{"compound": "K3O(OH)", "space_group": "R3c", "method": "HSE06", "calculated minimum vertical gap between the valence and conduction bands [eV]": 3.17}
{"compound": "KVBr6", "space_group": "R-3", "method": "HSE06", "calculated minimum vertical gap between the valence and conduction bands [eV]": 1.22}
{"compound": "omeiite (OsAs2)", "method": "HSE06", "calculated minimum vertical gap between the valence and conduction bands [eV]": 1.59}
{"compound": "Cs2ZrI6", "space_group": "Fm-3m", "method": "HSE06", "calculated minimum vertical gap between the valence and conduction bands [eV]": 2.61}